First-principles data

rhombohedral CsRb2Ag3Sb2 [R-3m, No. 166] / DFT (r2SCAN) / unit cell volume (hexagonal axes): 838.2 Å³ / number of formula units Z: 3
ZrNbCH [P-3m1] / DFT (PBE) / unit cell volume (Z = 2): 96.16 Å³ / volume per atom: 12.02 Å³
tetragonal Mg4HfZn5 [P4/mmm, No. 123] / DFT (r2SCAN) / unit cell volume: 173.1 Å³ / number of formula units Z: 1 / volume per atom: 17.31 Å³
AgInSiTe4 [I-4] / r2SCAN+rVV10 / cell volume V (Z = 2): 442.5 Å³ / volume per atom: 31.61 Å³
antiperovskite La3InN [Pm-3m] / DFT (r2SCAN) / unit cell volume (Z = 1): 135.8 Å³
orthorhombic Co2Ni5Pd [Pbam, No. 55] / DFT (r2SCAN) / conventional cell volume: 180.6 Å³ / number of formula units Z: 2
tetragonal La4Fe3O10 [I4/mmm, No. 139] / DFT (PBEsol) / unit cell volume (Z = 2): 404.4 Å³
orthorhombic Si2C [C2221, No. 20] / DFT (PBE) / cell volume V: 299.6 Å³ / number of formula units Z: 8